{"formula": "MgZn4SeTe4", "sg": "Imm2", "xc": "DFT-LDA", "unit cell volume [Å³]": 551.0, "number of atoms in the cell": 20, "volume per atom [Å³]": 27.55}
{"formula": "HIrSSe", "sg": "R3m", "xc": "r2SCAN meta-GGA", "unit cell volume (hexagonal axes) [Å³]": 222.9, "number of atoms in the cell": 12}